{"formula": "Na3NiH5", "sg": "P4/nmm", "xc": "r2SCAN meta-GGA", "density [g/cm³]": 2.25, "cohesive energy [eV/atom]": 2.41}
{"formula": "Tl2SeO3", "sg": "C2/m", "xc": "r²SCAN+rVV10", "energy of formation [eV per atom]": -0.92}
{"formula": "MgCdCo2O4", "sg": "Pm", "xc": "MACE-MPA-0 (machine-learned potential)", "lowest optical phonon at the zone centre (negative if imaginary) [cm⁻¹]": 65.01}
{"formula": "SrLaON", "sg": "P21/c", "xc": "DFT (PBE)", "volume [Å³ per atom]": 18.4}
{"formula": "Cs12S5F2", "sg": "C2/m", "xc": "DFT (PBE)", "volume [Å³ per atom]": 45.6}
{"formula": "Sc4AlN5(100) surface", "sg": "C2/m", "case": "13.6 Å film", "xc": "DFT (PBE)", "computed band gap [eV]": 0.00}
{"formula": "delafossite AgCoO2", "sg": "R-3m", "xc": "HSE06 hybrid DFT", "computed least direct gap [eV]": 3.51}
{"formula": "OsSi", "sg": "Pm-3m", "xc": "DFT (PBE)", "density of states within about 0.2 eV of the Fermi level [states/eV per atom]": 0.141}